With PBEsol, we obtain for tetragonal AgCo8 (I4/mmm) (remark: doubtful) a spin-orbit-induced magnetic anisotropy energy (positive for an easy axis) of 0.058 meV atom⁻¹ and a volumetric magnetocrystalline anisotropy K_mc (positive for easy axis, negative for easy plane) of 0.842 MJ/m³.